First-principles data

Task: estimate the r2SCAN+rVV10 and r2SCAN result for AgInSnTe4 (I-4, #82).
Answer: largest thickness-shear coupling k² 1.4 %, largest effective transverse piezoelectric coefficient of a clamped film 0.19 C m⁻² and maximum piezoelectric energy-harvesting figure of merit (FOM) 0.3 GPa

Q: What does r2SCAN give for CsZn2(BO3)Cl2 (R32, #155)?
A: The largest thickness-shear coupling k² is 1.3 %, the largest effective transverse piezoelectric coefficient of a clamped film is 0.17 C m⁻² and the maximum piezoelectric energy-harvesting figure of merit (FOM) is 0.68 GPa.